PET-OMAD-S (machine-learned potential) gives Ge<sub>2</sub>Pd<sub>3</sub>PtSi<sub>2</sub> (space group Pm, monoclinic) a volume of the conventional unit cell (Z = 1) of 122.3 Å³.

r²SCAN gives alpha-Li2IrO3 (space group C2/m) a volume of the unit cell (24 atoms) of 214.3 Å³ and a volume per atom of 8.930 Å³.

r²SCAN gives CuMgSi (space group Imm2, orthorhombic) a cell volume of 180.8 Å³ and a number of atoms in the cell of 12.

r²SCAN predicts that NaTlF4 (space group P3121) has a cell volume V (Z = 6) of 476.6 Å³ and a volume per atom of 13.24 Å³.

LDA gives BSeCl (space group Amm2) a unit-cell volume (6 atoms) of 136.3 Å³.

PBE+U predicts that B<sub>4</sub>Fe<sub>3</sub>NdO<sub>12</sub> (space group C2, monoclinic) has a volume of the conventional unit cell (40 atoms) of 418.0 Å³.

r2SCAN+rVV10 predicts that Hg<sub>3</sub>In<sub>2</sub>S<sub>6</sub> (space group R3, rhombohedral) has a cell volume (hexagonal axes) of 848.1 Å³ and a number of formula units Z of 3.

r²SCAN gives BaPdIn2Ge (space group I4mm) a unit cell volume (Z = 2) of 250.1 Å³.

vdW-DF gives Cu<sub>3</sub>IrTi<sub>2</sub>W<sub>2</sub> (space group I4mm, tetragonal) a cell volume of 241.8 Å³ and a number of formula units Z of 2.

MS0 predicts that BaGe<sub>2</sub>PdSi (space group I4mm, tetragonal) has a cell volume (10 atoms) of 207.1 Å³.

r2SCAN+rVV10 gives InSiPS (space group Cmc21) a unit cell volume (Z = 4) of 364.2 Å³.

r2SCAN+rVV10 gives BaCl<sub>6</sub>Te (space group R-3, rhombohedral) a volume of the conventional unit cell (hexagonal axes, Z = 3) of 732.0 Å³.

r²SCAN gives AgAlSSe (space group Cc, monoclinic) a unit cell volume of 364.5 Å³, a number of atoms in the cell of 16 and a volume per atom of 22.78 Å³.

PBEsol gives MoOsTa<sub>2</sub> (space group Fm-3m, cubic) a unit-cell volume of 255.3 Å³ and a number of formula units Z of 4.

r²SCAN gives BeIr<sub>2</sub>Pt<sub>6</sub>Si<sub>3</sub> (space group P-4m2, tetragonal) a cell volume of 176.5 Å³ and a number of atoms in the cell of 12.

HSE06 predicts that F<sub>5</sub>FeMn (space group C2/c, monoclinic) has a unit cell volume of 372.7 Å³, a number of atoms in the cell of 28 and a volume per atom of 13.31 Å³.

r2SCAN+rVV10 predicts that NaCl-type LaN has a cell volume V (Z = 4) of 147.8 Å³.

r²SCAN gives AgCu<sub>2</sub>Pd<sub>6</sub> (space group P-6m2, hexagonal) a cell volume V (9 atoms) of 131.9 Å³.

r²SCAN predicts that Al<sub>2</sub>LaNi (space group Pmma, orthorhombic) has a volume of the unit cell (8 atoms) of 156.9 Å³ and a volume per atom of 19.61 Å³.

PBE gives Al<sub>2</sub>GaInO<sub>6</sub> (space group P-6m2, hexagonal) a unit cell volume of 112.3 Å³, a number of formula units Z of 1 and a volume per atom of 11.23 Å³.

WC predicts that B2 CoAl (space group Pm-3m) has a unit cell volume of 22.74 Å³ and a number of formula units Z of 1.

PET-OMat-S (machine-learned potential) predicts that GaNbO<sub>4</sub> (space group Pnc2, orthorhombic) has a unit-cell volume (Z = 2) of 133.9 Å³.

r²SCAN predicts that Ba<sub>4</sub>In<sub>6</sub>O<sub>13</sub> (space group Iba2, orthorhombic) has a unit-cell volume of 1453 Å³ and a number of atoms in the cell of 92.

HSE06 gives C<sub>2</sub>Nb<sub>3</sub>P<sub>2</sub>Ta (space group P3m1, trigonal) a cell volume V of 107.1 Å³, a number of atoms in the cell of 8 and a volume per atom of 13.39 Å³.